We ran HSE06 on InCe<sub>3</sub>Na<sub>3</sub>S<sub>8</sub> in R-3m and found that its theoretical electronic band gap is 1.2 eV.
We ran HSE06 on CoAg<sub>2</sub>Rb<sub>3</sub>F<sub>9</sub> in C2/m and found that its magnitude of the largest Co magnetic moment within atomic spheres is 3.18 μ_B, its magnitude of the largest Ag magnetic moment within atomic spheres is 0.29 μ_B and its magnitude of the largest F magnetic moment within atomic spheres is 0.19 μ_B.
We ran r²SCAN+rVV10 on Tl (0001) in contact with wolframite-structured InTaO<sub>4</sub> (010) (remark: this method failed a lab check: a work of adhesion's change between two substrates) and found that its reversible work per unit area to separate the interface into two free surfaces is 0.680 J m⁻², its work of adhesion W<sub>ad</sub> (at most 2γ_metal) is 0.677 J m⁻² and its wetting angle is 63.7 °.
We ran r²SCAN+U on orthorhombic Na2PuBr6 (sodium plutonium bromide) in #58 and found that its mean atoms-in-molecules (AIM) charge on Na is 0.88 e, its mean atoms-in-molecules (AIM) charge on Pu is 2.13 e and its mean atoms-in-molecules (AIM) charge on Br is -0.65 e.